Computed values

Compound; Symmetry; System; Functional; Remark; Average electron effective mass [m₀]
Sr2Fe3O3Se2; Pbam; -; r2SCAN; -; 15.00
Mo2 O8 Pb1 Tl2; R-3m; -; PBEsol; doubtful; 1.80
Mg8 O16 Si3 Ti1; Pm; -; mTASK; doubtful; 8.16
Ac1 N1 O1 Sr1; P4/mmm; -; r2SCAN; -; 0.41
Cs3PbZn2F9; P-3m1; -; r2SCAN; -; 0.54
Cs1 H1 Te1; Amm2; -; r2SCAN+rVV10; -; 0.27
Ca2 Sb1; I4/mmm; -; HSE06; -; 0.71
Au1 Cs2 Cu1 Se1 Te1; Cm; (1,1) superlattice; r2SCAN; -; 0.36
As3 Bi1 Se6; P2_1/m; -; r2SCAN+rVV10; -; 0.27
Co1 Ir1 Ni2 Si6 V2; Pc; (2,2) superlattice; r2SCAN+rVV10; doubtful; 3.59
Cl16 Hg3 Tl10; I4/m; -; r2SCAN+rVV10; -; 1.20
I5 P1 Rb2; I4mm; -; r2SCAN; -; 0.54